crystal  space group  functional  result
ScCuSi  P-62m  r²SCAN  product λ⟨ω²⟩ of EPC constant and mean square phonon frequency in r2SCAN, with any SOC correction 99 meV²; Allen-Dynes logarithmic average frequency ωln (r2SCAN, any SOC correction included) 23.1 meV
NbNiAs2  No. 62  r²SCAN  product λ⟨ω²⟩ of EPC constant and mean square phonon frequency in r2SCAN, with any SOC correction 144 meV²; Allen-Dynes logarithmic average frequency ωln (r2SCAN, any SOC correction included) 18.9 meV; superconducting thermodynamic critical field Bc at T = 0 K 0 mT